DFT results

YFeTl$_5$ (I4/mmm) was studied in r2SCAN, where its net moment equals 0.00 μB per formula unit.
PdCuAl$_2$ (Fm-3m) was studied in r2SCANh, where its net magnetic moment per formula unit equals 0.00 μB.
Within r2SCAN, filled skutterudite EuRu$_4$P$_{12}$ is found to have a magnetic moment of 6.75 μB per formula unit.
Within PBE, Li$_2$CrCl$_4$ (Cmmm) is found to have a magnetic moment of 0.00 μB per formula unit.
Within r2SCAN+rVV10, half-Heusler MnAuSb is found to have a net moment of 0.00 μB/formula unit.
manganese(II) selenide (P6$_3$/mmc) was studied in HSEsol (remark: not the ground state), where its magnetic moment equals 4.91 μB/formula unit.
Y6IrO12 (R-3) was studied in r2SCANh, where its magnetic moment equals 0.00 μB per formula unit.
CaNbO$_3$ (P-1) was studied in r2SCAN, where its total spin moment equals 0.00 μB/formula unit.